Within r²SCAN, thallium monoselenide (TlSe) (P63/mmc) is found to have a volume of the unit cell (4 atoms) of 133.1 Å³. rock-salt CaSe (Fm-3m) was studied in r²SCAN, where its volume of the unit cell (8 atoms) equals 210.0 Å³ and its volume per atom equals 26.25 Å³. Within r2SCAN+rVV10, Ge1 Mn1 Se4 (P2/m) is found to have a volume of the unit cell of 133.0 Å³ and a number of formula units Z of 1. Mg3 Se4 Zn1 (Cmmm) was studied in GGA-PBEsol, where its volume of the unit cell equals 316.4 Å³ and its number of formula units Z equals 2. Within PET-OMAD-S (machine-learned potential), Ag2 Sn2 Sr1 (I4/mmm) is found to have a volume of the unit cell of 247.9 Å³ and a number of formula units Z of 2. Within PET-OMat-S+D3(BJ) (machine-learned potential), cobalt sulfoantimonide (CoSbS) (Pca21) is found to have a volume of the unit cell (Z = 4) of 192.8 Å³. Within r2SCAN+rVV10, HgGeF3 (P-1) is found to have a volume of the unit cell (Z = 2) of 186.2 Å³ and a volume per atom of 18.62 Å³. Within RPBE, Al1 Cu3 (P-6m2) is found to have a volume of the unit cell (Z = 1) of 52.87 Å³ and a volume per atom of 13.22 Å³. Ge4 La5 Y1 (P4/mmm) was studied in r²SCAN, where its volume of the unit cell (Z = 1) equals 270.3 Å³. Hf5TaN6 (P2/m) was studied in vdW-DF-cx, where its volume of the unit cell (12 atoms) equals 136.6 Å³. Within MS-PBEl, Ag1 Ga1 Y1 (P63/mmc) is found to have a volume of the unit cell of 127.5 Å³, a number of atoms in the cell of 6 and a volume per atom of 21.26 Å³. Within GGA-PBEsol, carbon (C) (R-3) is found to have a volume of the unit cell (hexagonal axes) of 132.9 Å³ and a number of atoms in the cell of 24. Ir2 Mg1 Sc1 (Fm-3m) was studied in r²SCAN, where its volume of the unit cell (Z = 4) equals 250.6 Å³. Within r2SCAN+rVV10, Al1 Ba1 H5 (Pna21) is found to have a volume of the unit cell (28 atoms) of 322.8 Å³ and a volume per atom of 11.53 Å³. Cu1 F5 Ge1 (Immm) was studied in r²SCAN, where its volume of the unit cell (14 atoms) equals 183.3 Å³. Ca2 Cr1 O6 Re1 (Fm-3m) was studied in r²SCAN, where its volume of the unit cell (Z = 4) equals 456.8 Å³ and its volume per atom equals 11.42 Å³. trihafnium tetranitride (Hf3N4) (Pnma) was studied in MACE-MPA-0 (machine-learned potential), where its volume of the unit cell (Z = 4) equals 338.4 Å³. BeGeN2 (I-42d) was studied in LC-ωPBE+SOC, where its volume of the unit cell equals 144.0 Å³ and its number of formula units Z equals 4. Fe2BiSbO8 (Immm) was studied in GGA-PBEsol, where its volume of the unit cell (24 atoms) equals 267.5 Å³. Within PET-OMat-S (machine-learned potential), Pd1 Ru1 Si1 (P-62m) is found to have a volume of the unit cell (9 atoms) of 127.5 Å³. Within PET-OMat-S (machine-learned potential), Ga1 In4 P2 Sb3 (R3m) is found to have a volume of the unit cell (hexagonal axes) of 930.4 Å³ and a number of formula units Z of 3. Within r²SCAN, Bi1 Nb2 Ti1 (Ama2) is found to have a volume of the unit cell of 303.4 Å³ and a number of atoms in the cell of 16. Ag1 F1 Ge1 Se1 (P4/nmm) was studied in N12, where its volume of the unit cell equals 136.0 Å³ and its number of formula units Z equals 2. InGa2AlAs4 (R3m) was studied in PET-MAD-S 1.6 (machine-learned potential), where its volume of the unit cell (hexagonal axes) equals 581.4 Å³ and its number of formula units Z equals 3. Al5 N2 Sb3 (Cm) was studied in r²SCAN, where its volume of the unit cell equals 399.2 Å³, its number of formula units Z equals 2 and its volume per atom equals 19.96 Å³. As5 Ta4 (I4/m) was studied in GGA-PBEsol, where its volume of the unit cell (18 atoms) equals 326.9 Å³. Ge1 O4 Re1 (P2/c) was studied in r²SCAN, where its volume of the unit cell (Z = 2) equals 118.7 Å³. ZrSn2S3Se3 (P3m1) was studied in rev-vdW-DF2, where its volume of the unit cell (Z = 1) equals 217.6 Å³. Within GGA-PBE, PbMg5Se6 (P3m1) is found to have a volume of the unit cell (Z = 1) of 345.7 Å³. Within GGA-PBE, Ge2 Mn1 Re1 Tb1 (Imma) is found to have a volume of the unit cell of 353.6 Å³, a number of atoms in the cell of 20 and a volume per atom of 17.68 Å³. CuZn2BS4 (I-4) was studied in DFT-LDA, where its volume of the unit cell equals 255.6 Å³ and its number of atoms in the cell equals 16. MgFe2Pd9 (I4/mmm) was studied in GGA-PBEsol, where its volume of the unit cell equals 684.4 Å³, its number of formula units Z equals 4 and its volume per atom equals 14.26 Å³.